DFT results

r2SCAN+rVV10 gives GdLi4As2 (R-3m, rhombohedral) a volume of the conventional unit cell (hexagonal axes) of 358.1 Å³ and a number of formula units Z of 3.

r2SCAN+U predicts that VIrO3 (Pm, monoclinic) has a volume of the conventional unit cell of 745.5 Å³ and a number of formula units Z of 14.

r2SCAN gives Ho4NaS5 (Immm, orthorhombic) a volume of the conventional unit cell of 415.8 Å³ and a number of formula units Z of 2.

EAM (force field) gives NiTa (Pm-3m, cubic) a volume of the conventional unit cell of 27.84 Å³ and a number of atoms in the cell of 2.